First-principles data

ScAuSn (P-6m2) was studied in DFT-HSE06, where its DOS near EF (about ±0.2 eV) equals 0.374 states/eV per atom and its Fermi-surface average of vF equals 6.735 10⁵ m/s.
Within v2-sregTM, tetragonal Ag3Au4Pd (I4/mmm, no. 139) (+1.2% biaxial strain in the (001) plane) is found to have a DOS near EF (about ±0.2 eV) of 0.300 states/eV per atom.
Within DFT (LDA), orthorhombic Ga2Zn3Ni3 (Pmmm, no. 47) is found to have a DOS near EF (about ±0.2 eV) of 0.445 states/eV per atom.
AgCuAu2Sn2 (Immm) (+2% uniaxial strain along [100]) was studied in DFT-PBEsol, where its DOS near EF (about ±0.2 eV) equals 0.328 states/eV per atom, its strain energy Es equals 1.375 meV/atom and its axial stress under uniaxial loading (tensile positive) equals 1.249 GPa.